{"formula": "CsCl-type TiOs", "case": "holes", "xc": "HSE06 + SOC", "Seebeck coefficient at 900 K (doping 1e+18 per cm³) [μV/K]": 1, "Seebeck coefficient at 900 K (doping 1e+19 per cm³) [μV/K]": 1, "Seebeck coefficient at 900 K (doping 1e+20 per cm³) [μV/K]": 1, "Seebeck coefficient at 900 K (doping 1e+21 per cm³) [μV/K]": 9}
{"formula": "TlMnCr₂O₈", "sg": "C2/m", "xc": "r²SCAN+U", "nearest neighbours (Cr–O) [Å]": 1.60, "nearest neighbours (Mn–O) [Å]": 1.92, "nearest neighbours (Tl–O) [Å]": 2.85}